Computed values

crystal & symmetry & functional & EFG tensor eigenvalue V$_{zz}$ for Ta [×10²¹ V/m²] & asymmetry parameter of the electric field gradient at Ta & absolute value of the nuclear quadrupole coupling constant of tantalum [MHz] & max. NQR freq. (Ta) [MHz] & EFG tensor eigenvalue V$_{zz}$ for Mn [×10²¹ V/m²] & asymmetry parameter of the electric field gradient at Mn \\
\hline
Ta$_{2}$Mn$_{3}$Sn & #194 & DFT (r2SCAN) & 8.70 & 0.95 & 667 & 129 & 2.57 & 0.35 \\